{"formula": "hexagonal Ru3Ti", "sg": "P6_3/mmc", "xc": "PBEsol", "unit cell volume (Z = 2) [Å³]": 110.1, "volume per atom [Å³]": 13.77}
{"formula": "Ba4LiZn", "sg": "P4/mmm", "xc": "HSE06", "unit cell volume (Z = 1) [Å³]": 288.6, "volume per atom [Å³]": 48.10}
{"formula": "fluorite-type CoSi2", "sg": "Fm-3m", "xc": "PW91", "unit cell volume [Å³]": 156.1, "number of atoms in the cell": 12}
{"formula": "orthorhombic Co3Cu6Ni2Ru3", "sg": "Amm2", "xc": "r2SCAN", "remark": "doubtful: it relaxed to a cell whose proportions differ from the given one's by over 8%", "unit cell volume [Å³]": 334.8, "number of formula units Z": 2}
{"formula": "La3Rh4As4", "sg": "Immm", "xc": "r2SCAN", "unit cell volume (22 atoms) [Å³]": 445.5}
{"formula": "tetragonal Au3NbPd12", "sg": "P4/mmm", "xc": "r2SCAN", "unit cell volume [Å³]": 247.8, "number of atoms in the cell": 16}
{"formula": "rhombohedral BiLaSbY", "sg": "R3m", "xc": "HSE06", "unit cell volume (hexagonal axes) [Å³]": 396.1, "number of atoms in the cell": 12}
{"formula": "monoclinic O14Sr3Te4U", "sg": "C2/c", "xc": "r2SCAN", "unit cell volume (88 atoms) [Å³]": 1548}
{"formula": "zincblende mercury oxide", "xc": "MACE-MPA-0 (machine-learned potential)", "unit cell volume [Å³]": 149.9, "number of atoms in the cell": 8}
{"formula": "tetragonal Al2MoTa3W2", "sg": "I4mm", "xc": "PBEsol", "unit cell volume [Å³]": 259.6, "number of atoms in the cell": 16, "volume per atom [Å³]": 16.23}
{"formula": "trigonal molybdenum trichloride", "sg": "P-31m", "xc": "r2SCAN+U", "unit cell volume (Z = 2) [Å³]": 212.4, "volume per atom [Å³]": 26.55}
{"formula": "trigonal Ag7Au2", "sg": "P-31m", "xc": "r2SCAN", "unit cell volume [Å³]": 155.9, "number of atoms in the cell": 9}
{"formula": "cubic indium(I) oxide", "sg": "Pn-3m", "xc": "PBE", "unit cell volume (6 atoms) [Å³]": 134.2}
{"formula": "triclinic Pd4S4SeTe3", "sg": "P1", "xc": "PBEsol", "unit cell volume [Å³]": 251.4, "number of formula units Z": 1, "volume per atom [Å³]": 20.95}
{"formula": "hexagonal Ni5Y", "sg": "P6/mmm", "xc": "rSCAN", "unit cell volume (Z = 1) [Å³]": 79.11}
{"formula": "monoclinic CuGaO5P", "sg": "C2/c", "xc": "r2SCANh", "unit cell volume [Å³]": 332.5, "number of formula units Z": 4, "volume per atom [Å³]": 10.39}
{"formula": "rhombohedral C2ScV", "sg": "R-3m", "xc": "PET-OMat-S (machine-learned potential)", "unit cell volume (hexagonal axes) [Å³]": 126.7, "number of atoms in the cell": 12, "volume per atom [Å³]": 10.55}
{"formula": "tetragonal Br4F2Na3Sc", "sg": "I4/mmm", "xc": "PBE", "unit cell volume (20 atoms) [Å³]": 720.8, "volume per atom [Å³]": 36.04}
{"formula": "tetragonal germanium", "sg": "I4/mmm", "xc": "PBEsol", "unit cell volume (8 atoms) [Å³]": 193.7, "volume per atom [Å³]": 24.21}
{"formula": "cubic Ru2ScTi", "sg": "Fm-3m", "xc": "r2SCAN", "unit cell volume [Å³]": 244.0, "number of formula units Z": 4}
{"formula": "C7H5P", "sg": "Pc", "xc": "HSE06+D3", "unit cell volume (26 atoms) [Å³]": 325.1}
{"formula": "hexagonal Ga2NiO6Sn", "sg": "P-6m2", "xc": "CHGNet 0.3.0 (machine-learned potential)", "unit cell volume [Å³]": 117.8, "number of atoms in the cell": 10, "volume per atom [Å³]": 11.78}
{"formula": "hexagonal N2NbV", "sg": "P-6m2", "xc": "r2SCAN", "unit cell volume [Å³]": 38.46, "number of formula units Z": 1}
{"formula": "hexagonal CuGeHf", "sg": "P6_3/mmc", "xc": "PBEsol", "unit cell volume (6 atoms) [Å³]": 93.72}
{"formula": "hexagonal Mg3Pt2RhY3", "sg": "P-62m", "xc": "r2SCAN", "unit cell volume [Å³]": 189.5, "number of formula units Z": 1}
{"formula": "Pb2RuTaO6", "sg": "P4/mmm", "xc": "rMS-RPBEl", "unit cell volume [Å³]": 131.6, "number of atoms in the cell": 10}
{"formula": "orthorhombic Al2BaGe", "sg": "Cmcm", "xc": "r2SCAN", "unit cell volume [Å³]": 401.0, "number of atoms in the cell": 16}
{"formula": "monoclinic Zn2Zr3", "sg": "C2/m", "xc": "r2SCAN", "unit cell volume [Å³]": 390.4, "number of formula units Z": 4}
{"formula": "Ag2HgSiSe4", "sg": "Pmn21", "xc": "r2SCAN+rVV10", "unit cell volume (16 atoms) [Å³]": 404.8}
{"formula": "dwornikite (NiSO4·H2O)", "xc": "LAK", "unit cell volume (Z = 4) [Å³]": 346.7}
{"formula": "orthorhombic perovskite GaO3Y", "xc": "r2SCAN+rVV10", "unit cell volume [Å³]": 217.8, "number of atoms in the cell": 20}
{"formula": "rhombohedral AsBi3Te3", "sg": "R3m", "xc": "HSE06+D3", "unit cell volume (hexagonal axes, 21 atoms) [Å³]": 638.4}